DFT results

crystal	symmetry	case	functional	remark	result
Cd4TeSeS2(110)	#121	-	r²SCAN+rVV10	-	specific surface energy 0.47 J m⁻²
TaNi2	#191	-	r²SCAN+rVV10	-	formation energy from the elements -0.13 eV per atom
RbCu2TaTe4	Ama2	-	r²SCAN+rVV10	-	abs(C_Q) for Ta 265 MHz; highest-frequency Ta NQR line 56.6 MHz
Na4PoSe	#123	-	r²SCAN shifted to the HSE06 gap + SOC	-	refractive index perpendicular to the c axis at 589 nm 2.27; refractive index at 589 nm for light polarized along c 2.39
TaNiAl	#187	cell parameters taken from TaNiGa	DFT-HSE06	-	average DOS within approximately ±0.2 eV of the Fermi level 0.323 states/eV per atom; degree of spin polarisation around E_F -18.46 %; largest local magnetic moment (spin contribution) 0.485 Bohr magnetons
TaCo	Pm-3m	-	SOGGA	not the ground state	atomic volume 13.9 Å3/atom
BaMg2InGa	#107	-	DFT-r2SCAN	-	electron-phonon interaction constant λ_el-ph 0.33; share of the total EPC constant due to the three lowest-frequency phonon branches 30 %; superconducting transition temperature 0.00 K; anisotropic superconducting transition temperature 0.00 K; electronic heat capacity coefficient renormalised by electron-phonon coupling 6.5 mJ/(K² mol of formula units); density of states at the Fermi level for both spins 0.41 per eV per atom
CsNaPaS3	#11	-	r²SCAN+rVV10 shifted to the HSE06 gap	-	long-wavelength refractive index 2.02; clamped-ion dielectric permittivity ε(∞) 4.07; real refractive index (589 nm) 2.22; static electronic birefringence 0.131; refractive-index anisotropy at 589 nm 0.311; optical absorption edge at 1 μm⁻¹ (direct transitions only) 2.19 eV